First-principles data

| Formula | Method | Shortest distance across [Å] | Interface dipole [eV] |
|---|---|---|---|
| tetragonal NbAs (101) on top of tetragonal ZrO2 (101), lattice match 3 | r2SCAN+rVV10 | 2.04 | 0.419 |
| orthorhombic Fe3Al2Si4 (010) on top of rhombohedral Bi2Se3 (0001) | r2SCAN+rVV10 | 2.31 | -0.728 |